Calculations on LaAl2SnSi (Cmcm) with hybrid DFT (HSE06) yield a unit cell volume (Z = 4) of 441.6 Å³.